Simulation summary

[r²SCAN with HSE06 band edges] CdSO4·H2O [P21/c, no. 14], C atom occupying an O lattice site (CO), site 4e, (x, y, z) = (0.11, 0.74, 0.61), μ limit with the lowest defect E_form: defect formation energy E^f for a mid-gap Fermi level = 4.54 eV
[HSE06, on the structure from r²SCANh, of the electrons alone, at long wavelengths] Ru2SiO4 [Fd-3m]: index of refraction calculated with HSE06 = 2.287, birefringence at the HSE06 level = 0.000
[r²SCAN+rVV10] a-SiBON (19.4 at.% Si, 17.9 at.% B, 56.4 at.% O and 6.3 at.% N) (remark: a learned potential made the glass): gravimetric density = 2.051 g/cm^3, Young's modulus E = 44.568 GPa, average cation coordination number = 3.468, mean bond length = 1.531 Å, E_form = -2.542 eV per atom
[DFT-r2SCAN] ZrTiCoIr [F-43m, no. 216]: D(EF) = 0.60 per eV per atom
[r²SCAN+rVV10] FeSn2O2Cl2 [C2/m, no. 12], tin-119 Mössbauer spectra: isomer shift at Sn nuclei (CaSnO3 or SnO2 standard) = 3.38 mm/s, quadrupole splitting (QS) at the Sn site = 1.89 mm/s, principal EFG component Vzz at the Sn site = -21.7 ×10²¹ V/m², asymmetry parameter η of the Sn EFG tensor = 0.57
[DFT-r2SCAN] BaSr6Mg [Amm2, no. 38]: shortest Sr–Mg bond length = 3.68 Å, shortest Sr–Sr distance = 4.01 Å, shortest Ba–Mg bond length = 4.05 Å
[r²SCAN+rVV10 with HSE06 band edges] Sn(IO3)4 [P-1, no. 2], N atom occupying an O lattice site (NO), Wyckoff 2i, at 0.21 0.06 0.2 in direct coordinates: zero-phonon line (ZPL) for electron capture at q = 0 = 2.51 eV, Franck–Condon shift for electron capture at charge 0 = 2.30 eV, mean phonon energy ħω for electron capture at q = 0 = 45 meV, classical electron capture barrier for charge state 0 = 0.00 eV
[DFT-PBEsol] Mg2SnGeN4 [Pmn21, no. 31]: εs = 9.9